Simulation summary

r²SCAN gives SrZnGe2 [Cmcm] a mean atomic volume of 22 Å^3/atom.
r²SCAN gives Li4CuO3 [Cc] a magnetic moment per atom of 0.0 μ_B/atom.
GGA-PBEsol predicts that Te substituting for Mg in Mg2C [Fm-3m] (1 in 32) has a lattice parameter a of 5.498 Å and a volume change per atom of 4.185 %.
LC-ωPBE predicts that NaLi2MoF6 [R-3] (+3% uniaxial strain along [0001], other dimensions held) has a frequency of the lowest Γ-point optical mode (negative values denote imaginary frequencies) of 100.6 cm^-1.